Within DFT-r2SCAN, Sr3Mg7Au4 (space group C2/m) is found to have a ρ × λ (worst axis) of 28.8 ×10⁻¹⁶ Ω m². C7H5MnNO5 (space group P21/c) was studied in r2SCAN+SOC, where its MAE/V equals 0.012 MJ/m³ and its MCA energy equals 0.014 meV per magnetic atom. CuAgZn2 (space group P4/mmm) was studied in DFT-r2SCAN, where its EFG tensor eigenvalue Vzz for Cu equals 1.40 ×10²¹ V/m², its electric field gradient asymmetry η at the copper nucleus equals 0.00, its magnitude of the Cu quadrupole coupling constant equals 7.42 MHz, its highest NQR transition frequency for Cu equals 3.71 MHz, its EFG tensor eigenvalue Vzz for Ag equals 3.33 ×10²¹ V/m² and its electric field gradient asymmetry η at the silver nucleus equals 0.00. ScGa2AlO6 (space group C2/c) (at 600 K) was studied in DFT-r2SCAN, where its third-order force as a percentage of the second-order force for classical thermal displacements equals 20, its four-phonon share of heat-carrying phonon scattering in per cent equals 7 and its 100 × κC/(κP + κC) equals 12. a film of F-43m GaAs(110) on F-43m LuNiSb(110) was studied in r2SCAN+rVV10 with HSE06 band edges, where its valence band lineup (film measured from the substrate) equals -0.46 eV and its conduction band lineup (film measured from the substrate) equals 0.50 eV. the (10-14) LaHfN2 surface (space group R-3m) (sites: 1) was studied in RPA, on RPBE's structures, where its RPA adsorption energy of F equals -2.42 eV. Within DFT-r2SCAN, Ba2LaF8 (space group I4/mmm) is found to have a number of 5p electrons per barium atom in filled states of 5.9, an EF-referenced center of mass of the occupied Ba 5p partial DOS of -8.63 eV, a number of 5d electrons per lanthanum atom in filled states of 0.9, an EF-referenced center of mass of the occupied La 5d partial DOS of -2.82 eV, a number of 4f electrons per lanthanum atom in filled states of 0.2 and an EF-referenced center of mass of the occupied La 4f partial DOS of -1.95 eV. Y2Pd2O7 (space group Fd-3m) was studied in r2SCAN shifted to the HSE06 gap, where its static refractive index n(0) equals 2.58, its ε∞ equals 6.65, its index of refraction at 589 nm equals 2.78, its Abbe number Vd equals 9.8, its threshold energy for direct absorption of 1 per micrometer equals 3.13 eV and its calculated E_onset − Eg equals 0.47 eV. Cu2ZnSiSe4 (copper zinc silicon selenide) (space group Pmn21) was studied in DFT-r2SCAN, where its square root of the 1D mean-square displacement of Si at 0 K equals 4.8 pm, its square root of the 1D mean-square displacement of Si at 300 K equals 8.7 pm, its square root of the 1D mean-square displacement of Cu at 0 K equals 5.3 pm, its square root of the 1D mean-square displacement of Cu at 300 K equals 12.5 pm, its square root of the 1D mean-square displacement of Zn at 0 K equals 4.9 pm and its square root of the 1D mean-square displacement of Zn at 300 K equals 11.4 pm. Within HSE06, with r2SCAN's spin-orbit correction, Ba2LaAg5S6 (space group C2/m) is found to have a calculated photodiode Eg of 2.24 eV. Within DFT-r2SCAN, the (20-1) La4CuO7 surface (space group C2/m) (O termination above La) is found to have a γ_surf of 0.74 J m-2. Within r2SCAN+U, Ca2CrVO6 (space group P21/c) is found to have a volume per atom of 10.6 Å^3/atom. K2VBr3F (space group Immm) was studied in DFT-HSE06 (remark: not the ground state), where its highest spin moment of any atom equals 2.414 μB. C8H10Cu2F4N4O2 (space group P21/c) was studied in r2SCAN+rVV10, where its stiffness matrix element C46 equals -3.3 GPa. chalcostibite copper antimony disulfide (space group Pnma) was studied in DFT (LDA) (remark: the highest of several in any direction), where its ωLO(q → 0) equals 354 1/cm. Within r2SCAN+rVV10 with HSE06 band edges, a bilayer with MoSe2 on top of In2Se3-tet is found to have a conduction band lineup (top layer measured from the bottom layer) of 0.167 eV. Within r2SCAN+rVV10, amorphous Si–K–P–Na–O (19.6 at.% Si, 11.8 at.% K, 5.9 at.% P, 2 at.% Na and 60.8 at.% O) (remark: a learned potential made the glass; this method failed its lab check; its conductivities tend to be low) is found to have a κAF at 300 K of 0.530 W m⁻¹ K⁻¹ and a thermal diffusivity (300 K) of 0.313 mm²/s. Within DFT-r2SCAN, VPd6Al (space group P4/mmm) is found to have a volume per atom of 14.5 Å^3/atom. La5Sn2Sb2 (space group Cmce) was studied in r2SCAN+rVV10, where its magnetic polarization J equals 0.036 T and its electron spin polarisation at εF equals 28 %. amorphous Si58Y30B12 oxide was studied in r2SCAN with HSE06's shift (remark: a learned potential made the glass), where its calculated Tauc gap energy ET equals 6.759 eV and its index of refraction at 633 nm equals 1.650. Within DFT-HSE06, CoAlSi6 (space group R-3) is found to have a calculated energy gap of 0.06 eV. Within r2SCAN+rVV10, TiTe5 (space group Cmcm) is found to have a ρ of 5.94 g/cm³, an energy above the lowest-energy combination of other phases of 5 meV/atom, an atomisation energy per atom of 3.32 eV/atom and a total density of states (TDOS) at EF of 0.11 per eV per atom. Tl2SeCl4Br2 (space group I4/mmm) was studied in DFT-HSE06, where its calculated energy gap equals 2.88 eV. C20H13IO2S (space group P-1) was studied in r2SCAN+rVV10 shifted to the HSE06 gap, where its static refractive index n(0) equals 1.91, its ε∞ equals 3.64, its index of refraction at 589 nm equals 1.99, its birefringence in the long-wavelength limit equals 0.309, its double refraction for 589 nm light equals 0.388 and its Abbe number Vd equals 14.